crystal & space group & case & functional & remark & computed bandgap energy [eV] \\
\hline
Sr$_3$Mg$_2$Zn$_7$(100) surface & C2/m, monoclinic & 14.0 Å thin film & HSE06 & - & 0.00 \\
Li3SmY2S6 & C2/m & - & HSE06 & 4f levels left out & 2.83 \\